r²SCAN predicts that Ba3Bi2ScO9 [P-3m1] has a DOS at EF with SOC of 0.14 per eV per atom.
HSE06 + spin-orbit coupling gives holes in MgAl₂GeN₄ [I4̄2m, tetragonal] a S (600 K, doping 1e+18 cm⁻³) of 833 uV/K, a S (600 K, doping 1e+19 cm⁻³) of 635 uV/K, a S (600 K, doping 1e+20 cm⁻³) of 437 uV/K and a S (600 K, doping 1e+21 cm⁻³) of 245 uV/K.
r2SCAN+rVV10 predicts that C₈H₁₂FNO₄S [P1̄, triclinic] has an average atomic basin volume of carbon from Bader analysis of 8.4 Å3, an average atomic basin volume of hydrogen from Bader analysis of 5.3 Å3, an average atomic basin volume of oxygen from Bader analysis of 17.9 Å3, an average atomic basin volume of nitrogen from Bader analysis of 10.9 Å3, an average atomic basin volume of sulfur from Bader analysis of 5.5 Å3 and an average atomic basin volume of fluorine from Bader analysis of 16.8 Å3.
r²SCAN predicts that La2NiGe [P21/m] has a D(EF) of 0.77 per eV per atom.
r²SCAN gives Tl2(IO3)3 [P-1] an elastic stiffness constant C44 of 14.4 GPa, an elastic stiffness constant C55 of 16.9 GPa, an elastic stiffness constant C66 of 15.7 GPa, an elastic stiffness constant C14 of 0.1 GPa, an elastic stiffness constant C15 of 0.5 GPa and an elastic stiffness constant C16 of 1.9 GPa.
r²SCAN gives CaPdAl [Pnma, orthorhombic] a ⟨q_Bader⟩(Ca) of 1.35 e, a ⟨q_Bader⟩(Pd) of -2.28 e and a ⟨q_Bader⟩(Al) of 0.93 e.
HSE06 predicts that NaNiRuF₆ [C2/m, monoclinic] has a theoretical band gap of 2.52 eV.
r2SCAN + spin-orbit coupling predicts that electrons in HgCd2Se3 [Cc] (remark: The undoped crystal's own electrons and holes change the coefficient by 10 μV/K or more up to 10¹⁸ per cm³ at 900 K, and the second set's often at heavier doping and lower temperature too. Those values hang on the gap, and on giving electrons and holes the same relaxation time. r2SCAN usually makes a gap too narrow. HSE06 gives these bands a gap of 0.81 eV) has a S (900 K, doping 1e+18 cm⁻³) of -184 uV/K and a S (900 K, doping 1e+19 cm⁻³) of -132 uV/K.
r2SCAN+rVV10 gives FrAmS₂ [R3̄m, rhombohedral] an average volume per atom of 30.9 Å^3/atom.
r2SCAN+rVV10 predicts that the (0001) surface plane of gallium monotelluride [R3m, rhombohedral] has a specific surface energy of 0.12 J/m^2.
r2SCAN+U predicts that Sn₂VF₆ [C2/c, monoclinic] has a hull distance of 90 meV/atom, a mass density of 4.81 g/cc and a formation energy per atom including spin-orbit coupling of -2.532 eV per atom.
r2SCAN+rVV10 predicts that C₅H₂F₂N₂O₃ [P2₁/c, monoclinic] has a formation energy of -0.31 eV per atom.